When La2Cu2O5 in C2/m, #12 is calculated with DFT-r2SCAN, the total spin moment per formula unit is 0.00 μB.
We ran PBE+U on PbCoAsO5 in C2/m and found that its total spin moment per formula unit is 0.00 μB.
We ran HSEsol on rhombohedral LaFeO3 (remark: other calculations of this phase find no net moment) and found that its net magnetic moment is 5.00 μB per formula unit.
When Na2MgFeH6 in P-3m1, #164 is calculated with DFT-r2SCAN, the total magnetic moment per formula unit is 0.00 μB.
We ran optB86b-vdW on tetragonal KCuF3 in I4/mcm, #140 (remark: in its own antiferromagnetic order) and found that its total magnetic moment is 0.00 μB per formula unit.
When HfPdMn in I4mm, #107 is calculated with DFT-HSE06, the magnetic moment is 0.00 μB/formula unit.
We ran DFT-r2SCAN on CsZn2Bi2 in I4/mmm, #139 and found that its total magnetic moment is 0.00 μB/formula unit.
We ran r2SCAN+U on FeUO4 in Pca21, #29 and found that its total magnetic moment is 0.00 μB per formula unit.